crystal	method	remark	Cahill minimum lattice thermal conductivity at 300 K [W m⁻¹ K⁻¹]	Cahill minimum lattice thermal conductivity κ_min at high temperature [W m⁻¹ K⁻¹]	P-wave velocity V_P [km/s]	transverse elastic wave velocity [km/s]
amorphous SiB0.354C0.5N0.229 (2.307 g/cm3)	r²SCAN+rVV10	a learned potential made the glass	1.4	1.8	8.76	5.37